Crystal; Space group; System; Theory; Result
C23H28NO3P; P1; -; hybrid DFT (HSE06); calculated band gap 4.38 eV
Mg2Cd2ZnS5; Cm; -; DFT (PBEsol); θ_D from the mean sound velocity 277.0 K
HfZr2O3; P-62m; (21-30) surface; DFT (r2SCAN); surface energy per unit area 2.01 J/m²
PtRh3Se8; C2/m; -; r²SCAN+rVV10; "reflectance at 450 nm 52 %; reflectance at 550 nm 49 %; reflectance at 633 nm 46 %; reflectance at 650 nm 46 %"
Rb2Nb6VCl18; R-3; at 300 K; r²SCAN+U; "phonon frequency below which 50% of the heat is carried for a grain size of 100 nm 33 cm-1; phonon frequency below which 90% of the heat is carried for a grain size of 100 nm 143 cm-1"
Co2Ti3W(PO4)6; R3; -; r²SCAN+U; conduction-band effective mass along c 26 mₑ
Cu3BiS4; Pmn21; -; DFT (r2SCAN); "unit-cell parameter a 7.633 Å; unit-cell parameter b 6.565 Å; lattice parameter c 6.435 Å; theoretical density 5.435 g/cm^3; average nearest-neighbor distance 2.311 Å; min. internuclear distance 2.250 Å"
TiMo2Se4S2; P3m1; -; r²SCAN+rVV10; "imaginary part of the interband dielectric function at 0.5 eV 0.20; imaginary part of the interband dielectric function at 0.75 eV 0.48; imaginary part of the interband dielectric function at 1 eV 0.64; imaginary part of the interband dielectric function at 1.25 eV 2.0; imaginary part of the interband dielectric function at 1.5 eV 3.3; imaginary part of the interband dielectric function at 2 eV 6.0"